First-principles data

* Cu3Pt2Sr (P6/mmm, hexagonal): r2SCAN net moment per formula unit 0.00 μB
* Ru3Mn3MgP4 (P-6m2, hexagonal): r2SCAN net moment per formula unit 0.00 μB
* Ti2LaLiO6 (R3, rhombohedral): r2SCAN net magnetic moment 0.00 μB per formula unit
* PtSiS (Pca21, orthorhombic): HSE06 magnetic moment per formula unit 0.00 μB
* TbNaS2 (R-3m, rhombohedral): r2SCAN (remark: 4f moments left out) net moment per formula unit 0.00 μB
* TlSeS2 (P1, triclinic): r²SCAN+rVV10 total magnetic moment per formula unit 0.00 μB
* In3Au3Sr (Pmmn, orthorhombic): r2SCAN magnetic moment per formula unit 0.00 μB
* VTe2 (P-3m1): HISS (remark: other calculations of this phase find no net moment) magnetic moment 1.51 μB/formula unit